Calculated properties

Ti2W (I4/mmm) (+3% biaxial strain in the (001) plane) was studied in SevenNet-0 (machine-learned potential), where its lowest optical phonon at the zone centre (negative if imaginary) equals 97.86 cm⁻¹.